Simulation summary

Y₈Pt [#189] by DFT (r2SCAN) => volume 30.4 Å³/atom
PdAuTeO6 [C2/c], at 600 K by DFT (r2SCAN) => median free path (heat carriers) 22 nm, median speed (heat carriers) 2.4 km/s, median lifetime (heat carriers) 10 ps
GaPO3Se [P1] by DFT (r2SCAN) => powder d 3.02 pm/V, largest d with pump and harmonic polarised alike 6.05 pm/V, Miller ratio 0.281 pm/V
Bi(SO₃)F [#11] by DFT (r2SCAN) => quadrupole coupling size (S) 36.1 MHz, highest NQR line (S) 18.1 MHz, field gradient Vzz (F) 10.9 ×10²¹ V/m², field gradient's asymmetry (F) 0.05
CaTaIr₂Al [#119] by DFT (r2SCAN) => unscreened plasma energy of free electrons 3.61 eV, least unscreened plasma energy over polarisations 3.48 eV, lowest plasmon 15.85 eV, sunlight absorbed by an opaque piece 48 %, daylight through a 10 nm film 31 %, width of hyperbolic range 0.00 eV
Sr₂Pt₂Sn [#15] by hybrid DFT (HSE06) => computed band gap 0.00 eV
YPd₂Sb [#225], neutral V_Pd, Pd-rich limit by DFT (r2SCAN) (remark: Another defect let the crystal relax to a form that is 12 meV per atom lower, so the crystal is unstable at 0 K) => defect formation energy -0.02 eV
SrLaCu₂Sb₂ [#164] by DFT (LDA) => energy of formation -0.77 eV/atom
MgS2 [Pa-3] by DFT-PBEsol => highest zone-centre vibration of the computed cell 490.8 cm⁻¹
Y3PdZn2 [P4/mmm] by DFT-PBEsol => density of states within about 0.2 eV of the Fermi level 0.690 states/eV per atom, shear modulus (Hill average) 37.48 GPa, Young's modulus (Hill average) 96.63 GPa, elastic constant C11 120.0 GPa, elastic constant C12 57.64 GPa, elastic constant C13 56.11 GPa
Ag₂GeTe₂Se [#36] by r²SCAN+rVV10 and r²SCAN => elastic constant (C44) 9.3 GPa, elastic constant (C55) 12.6 GPa, elastic constant (C66) 12.3 GPa
K₃LiPb₃O₈ [#166] by DFT (r2SCAN) => electrons per atom (filled shells, O 2p) 5.0, band centre from the valence band top (filled shells, O 2p) -1.46 eV
melt-quenched amorphous Nb₀.₄₁Ti₀.₃₈Ta₀.₂₁O₂.₃₁ by r²SCAN with HSE06's shift (remark: a learned potential made the glass) => computed Tauc gap 4.138 eV, refractive index at 633 nm 2.265
Y2GaGe [P21/m] by DFT (r2SCAN) => elastic constant (C44) 79.7 GPa, elastic constant (C55) 54.2 GPa, elastic constant (C66) 52.7 GPa, elastic constant (C15) -8.0 GPa, elastic constant (C25) 7.5 GPa, elastic constant (C35) -3.0 GPa
Zr4MnZn3 [P4/mmm] by DFT (r2SCAN) => mean Bader charge (Zr) 1.09 e, mean Bader charge (Mn) -0.99 e, mean Bader charge (Zn) -1.12 e
BiGeTe₃ [#12], electrons in the conduction band by r²SCAN + spin-orbit coupling (remark: The undoped crystal's own electrons and holes change the coefficient by 10 μV/K or more up to 10²⁰ per cm³ at 300 K, up to 10²⁰ at 600 K and up to 10²⁰ at 900 K, and the second set's often at heavier doping and lower temperature too. Those values hang on the overlap, and on giving electrons and holes the same relaxation time. r2SCAN can close a real gap. HSE06 gives these bands no gap) => Seebeck coefficient at 900 K (doping 1e+21 per cm³) -55 μV/K
Li₆PuO₆ [#166] by r²SCAN+U => net moment 0.00 μB/atom
LaMgNiZn2 [Imm2] by DFT (r2SCAN) => states at the Fermi level 0.62 per eV per atom
BaAg(SO₄)₂ [#2] by r²SCAN shifted to the HSE06 gap => computed onset above band gap 0.04 eV, onset of direct absorption at 10 per μm 2.20 eV, direct absorption at 589 nm 0.00 per μm, efficiency of an ideal solar cell 0.5 μm thick by direct absorption 18.4 %
ordered Hf₀.₅Zr₀.₅O₂ [#7], nearest-neighbor F_O–Mg_Hf pair, ordered alloy phase by hybrid DFT (HSE06) (remark: the host may rearrange around F_O–Mg_Hf(+1)) => net spin moment (charge +1) 0 μB
Na₂HgO₂(001) [I4/mmm]/rubidium tetrachlorozincate (001) [Pnma] interface, coincidence cell 2 by r²SCAN+rVV10 with HSE06 band edges => valence offset (film less substrate) 2.80 eV, conduction offset (film less substrate) -0.370 eV
Sc₂CoPt [#123] by DFT (r2SCAN) => wavelength (dip in reflectance) 550 nm, reflectance (dip in reflectance) 42 %
CuAg₄ [#139] by DFT (r2SCAN) => elastic constant (C11) 166 GPa, elastic constant (C12) 71.0 GPa, elastic constant (C13) 99.4 GPa, elastic constant (C33) 129 GPa, elastic constant (C44) 48.1 GPa, elastic constant (C66) 21.0 GPa
Ba₃SiS [#74] by MACE-MPA-0+D3(BJ) (machine-learned potential) => shear modulus (Hill average) 8.23 GPa, Young's modulus (Hill average) 22.72 GPa, Poisson's ratio (Hill average) 0.380, longitudinal speed of sound in a polycrystal 3.264 km/s, transverse speed of sound in a polycrystal 1.435 km/s, elastic Debye temperature 141.9 K
TlV₂O₆ [#12] by DFT (r2SCAN) => unscreened plasma energy of free electrons 1.05 eV, least unscreened plasma energy over polarisations 0.44 eV, lowest plasmon 0.53 eV, interband onset 1.13 eV, width of clear window above plasmon 0.60 eV, sunlight absorbed by an opaque piece 75 %
Sr₇LaV₄O₁₆ [#99], (0 0 1) face by DFT (r2SCAN) => surface energy 0.76 J/m2
Ba₂HoReO₆ [#225] by DFT (r2SCAN) => sizes of spin moments without 4f moments (with spin-orbit coupling, Re) 0.85 μB, net spin moment without 4f moments (with spin-orbit coupling) 0.09 μB per formula unit
NiPt₂ [#62] by DFT (r2SCAN) => nearest neighbours (Ni–Pt) 2.58 Å
Zr₆O₁₁ [#25] by HSE06 + spin-orbit coupling => undoped conductivity over relaxation time (a, 600 K) 0.00018 ×10¹⁸ per Ω m s, undoped conductivity over relaxation time (a, 900 K) 0.011 ×10¹⁸ per Ω m s, undoped conductivity over relaxation time (b, 600 K) 0.00011 ×10¹⁸ per Ω m s, undoped conductivity over relaxation time (b, 900 K) 0.0069 ×10¹⁸ per Ω m s
Tl₂Te₃O₇ [#2] by DFT (r2SCAN) => elastic constant (C44) 11.7 GPa, elastic constant (C55) 11.7 GPa, elastic constant (C66) 13.3 GPa, elastic constant (C14) 6.2 GPa, elastic constant (C15) 2.4 GPa, elastic constant (C16) 0.9 GPa
Sc4CuIn3 [P4/mmm] by DFT (r2SCAN) => energy of formation -0.48 eV/atom
C₅H₃BrO₂ [#33] by r²SCAN+rVV10 shifted to the HSE06 gap => refractive index at long wavelengths 1.83, electronic permittivity 3.33, refractive index at 589 nm 1.89, birefringence at long wavelengths 0.249, birefringence at 589 nm 0.289, Abbe number 16